## Ag3CuO2 (space group R-3m), (11-20) surface, ending in half a plane of Ag over AgCuO2
r²SCAN results
surface energy: 0.62 J/m²

## (110) RhAg3Zn4 surface (space group P4/mmm), 10.8 Å film
LDA results
remark: doubtful: it includes the strain energy of another functional's geometry
surface energy: 1.73 J/m²

## (211) cubic titanium monoxide surface
PBEsol results
remark: perhaps lowered by a distortion
surface energy: 1.01 J/m²

## Sc2GaN3 (space group Cmc21), (100) surface
r²SCAN results
surface energy: 1.65 J/m²

## (10-12) Ta3V7Si6 surface (space group P-62m)
r²SCAN results
surface energy: 2.41 J/m²

## (010) ZrVO4 surface (space group P2/c)
r²SCAN results
surface energy: 0.96 J/m²

## (001) TbBi2O4Br surface (space group P4/mmm), half a plane of Br termination above Bi
r²SCAN results
surface energy: 0.36 J/m²

## (110) CoGa2Al surface (space group Cmcm), Al termination above Co
r²SCAN results
surface energy: 1.22 J/m²

## (211) SrCaTiGeO6 surface (space group Pc)
r²SCAN results
surface energy: 1.28 J/m²

## (100) Mn3Fe13 surface (space group Amm2)
r²SCAN results
surface energy: 2.17 J/m²

## YOF (space group Pnma), (100) surface, ending in F over Y
r²SCAN results
surface energy: 0.66 J/m²

## (110) Y3Ru2Zn surface (space group P4/mmm), 4.8 Å film
HSEsol results
remark: doubtful: it includes the strain energy of another functional's geometry
surface energy: 1.46 J/m²

## (110) CaHgCd2Se4 surface (space group I-42m)
r2SCAN+rVV10 results
surface energy: 0.45 J/m²

## (110) Nb4W3Mo4 surface (space group C2/m), 13.3 Å film
SOGGA results
remark: doubtful: it includes the strain energy of another functional's geometry
surface energy: 3.36 J/m²

## (114) CuIn3Sb2Te2 surface (space group P-4m2)
r²SCAN results
surface energy: 0.38 J/m²

## (010) Ti3Ru surface (space group Immm), 6.7 Å film
HSE06 results
remark: doubtful: it includes the strain energy of another functional's geometry
surface energy: 2.36 J/m²

## Mn4PdPt3 (space group I4/mmm), (213) surface
r2SCAN+rVV10 results
surface energy: 2.33 J/m²

## (011) Na4GaAlTa2O10 surface (space group Cc)
r²SCAN results
surface energy: 1.01 J/m²

## (111) LiMn6O12 surface (space group P2/m)
r²SCAN results
surface energy: 0.97 J/m²

## (0001) Sc3Rh4Zn surface (space group R-3m), half a plane of Zn termination above Rh
r²SCAN results
surface energy: 2.02 J/m²

## full-Heusler Fe2NbAl (space group Fm-3m), (110) surface, no spin
r²SCAN results
surface energy: 3.02 J/m²

## CaRuO4 (space group Pbcn), (001) surface, ending in O over O and CaRu
r²SCAN results
surface energy: 0.59 J/m²

## (10-4) Mg2Zr5O12 surface (space group P-1)
r2SCAN+rVV10 results
surface energy: 1.35 J/m²

## TaO (space group Pm-3m), (310) surface
r²SCAN results
surface energy: 2.10 J/m²

## (101) Hf4InSn surface (space group P4/mcc), 6.5 Å film
HSEsol results
remark: doubtful: it includes the strain energy of another functional's geometry
surface energy: 1.77 J/m²

## (100) SrScSn surface (space group P4/nmm), 4.8 Å film
PBEsol results
surface energy: 0.85 J/m²

## (0001) CsYbS2 surface (space group R-3m), half a plane of Cs termination above S
r2SCAN+rVV10 results
surface energy: 0.54 J/m²

## TaW (space group Cmmm), (001) surface
r²SCAN results
surface energy: 3.10 J/m²

## (111) CuBe2InTe4 surface (space group I-42m)
r2SCAN+rVV10 results
remark: may be polar
surface energy: 0.60 J/m²

## Hf3Ti2Nb5O15N5 (space group P21), (101) surface
r²SCAN results
surface energy: 1.40 J/m²

## (110) Sc3MgRh4 surface (space group Im-3m)
r²SCAN results
surface energy: 1.84 J/m²

## (111) Fe3As surface (space group Pm-3m), 6.2 Å film
MACE-MPA-0 (machine-learned potential) results
surface energy: 1.16 J/m²